According to GGA-PBE, PtNiGe in No. 119 has a unit cell volume (6 atoms) of 92.89 Å³ and a volume per atom of 15.48 Å³.

According to PET-OMat-S (machine-learned potential), NbMoN2 in No. 25 has a unit cell volume of 42.46 Å³, a number of atoms in the cell of 4 and a volume per atom of 10.61 Å³.